r²SCAN predicts that C3 Ti1 V2 (No. 164) has a line resistivity at 8 nm linewidth and 300 K (square cross-section, r2SCAN) of 61.0 μΩ cm.